[DFT-r2SCAN] monoclinic ScCmGe₂O₇ [C2]: hole mass along the b-axis = 3.5 m_e, hole effective mass at 14° from [101] = 5.4 m_e, hole effective mass at 7° from [101̄] = 20 m_e
[DFT-r2SCAN] BaIn2Ge2 [P-3m1] (remark: metallic, and in good metals electrons carry most of the heat): B/G = 1.69, longitudinal wave velocity = 3.73 km s⁻¹, transverse speed of sound = 2.14 km s⁻¹, mean sound velocity v_m = 2.38 km s⁻¹, θ_D = 232 K, minimum lattice contribution to the thermal conductivity = 0.48 W m-1 K-1